Calculations on Ag2CdSiTeSe3 in Cm with r2SCAN and r2SCAN+rVV10 yield a largest linear electro-optic coefficient of 7.23 pm/V, a largest product of the cubed refractive index and the Pockels coefficient of 164 pm/V and a maximum electro-optic figure of merit n³r/ε (ε along the field) of 15.3 pm/V.
Calculations on Nb2Co2InSb in No. 122 with r²SCAN yield a largest linear electro-optic coefficient of 1.86 pm/V, a largest product of the cubed refractive index and the Pockels coefficient of 201 pm/V and a maximum electro-optic figure of merit n³r/ε (ε along the field) of 5.71 pm/V.
Calculations on wittichenite-type Cu3SbS3 with r²SCAN yield a largest linear electro-optic coefficient of 1.10 pm/V, a largest product of the cubed refractive index and the Pockels coefficient of 30.4 pm/V and a maximum electro-optic figure of merit n³r/ε (ε along the field) of 2.57 pm/V.
Calculations on TiP2S6 in No. 146 with r2SCAN and r2SCAN+rVV10 yield a largest linear electro-optic coefficient of 5.59 pm/V, a largest product of the cubed refractive index and the Pockels coefficient of 140 pm/V and a maximum electro-optic figure of merit n³r/ε (ε along the field) of 9.63 pm/V.